Simulation summary

Formula & Space group & Functional & DOS at EF with SOC [per eV per atom] \\
\hline
Ba₃Pt₇B₂ & #166 & r2SCAN meta-GGA & 0.22 \\